We ran DFT-PBE on FeCo3PdNi3 (P4mm) and found that its unit cell volume is 93.10 Å³ and its number of formula units Z is 1.

When C7H7BrO4 (P-1) is calculated with HSE06+D3, the unit cell volume is 408.2 Å³ and the number of formula units Z is 2.